glassy aluminum-magnesium-oxygen (28.6 at.% Al, 14.3 at.% Mg and 57.1 at.% O), Fᵢ center, avg. over sites, E_F = 0 at the VBM, F₂ molecule reference by HSE06 (remark: this method failed its lab check; a learned potential made the glass) => formation energy (charge 0) -0.95 eV, formation energy (charge -1) -0.09 eV
glassy titanium-oxygen (33.3 at.% Ti and 66.7 at.% O), Cl_O center, site mean, ε_F = ε_VBM, chemical potentials taken from the total energies of the Cl₂ and O₂ molecules by r²SCAN (remark: the same calculation in HSE06 failed its lab check; a learned potential made the glass) => formation energy (charge +1) -0.03 eV, formation energy (charge 0) 2.90 eV, formation energy (charge -1) 5.73 eV
HfZrO4, neutral O vacancy (on the site with bonds of Zr 2.03, Hf 2.13, Zr 2.16 Å), ordered ferroelectric, charge 0 by CCSD(T) embedded in RPA+ (remark: this method missed its lab check) => formation energy (against half a free O2 molecule) 7.00 eV
glassy scandium-oxygen (40 at.% Sc and 60 at.% O), Clᵢ center, avg. over sites, E_F = 0 at the VBM, Cl₂ molecule reference by HSE06 (remark: this method failed its lab check; a learned potential made the glass) => formation energy (charge +1) -0.22 eV, formation energy (charge 0) 1.91 eV, formation energy (charge -1) 3.09 eV
NaCl, neutral V_Cl center, neutral charge state, unpaired electrons: 1 by RPA+ on HSE06's orbitals (remark: this method missed its lab check) => formation energy (against half a free Cl2 molecule) 5.08 eV
glassy zirconium-aluminum-oxygen (18.2 at.% Zr, 18.2 at.% Al and 63.6 at.% O), V_O center, avg. over sites, E_F = 0 at the VBM, O₂ molecule reference by HSE06 (remark: this method failed its lab check; a learned potential made the glass) => formation energy (charge +2) -2.00 eV, formation energy (charge +1) 2.01 eV, formation energy (charge 0) 6.04 eV, formation energy (charge -1) 10.80 eV, formation energy (charge -2) 15.63 eV
glassy indium-gallium-zinc-oxygen (14.3 at.% In, 14.3 at.% Ga, 14.3 at.% Zn and 57.1 at.% O), Fᵢ center, avg. over sites, E_F = 0 at the VBM, F₂ molecule reference by HSE06 (remark: this method failed its lab check; a learned potential made the glass) => formation energy (charge -1) 0.31 eV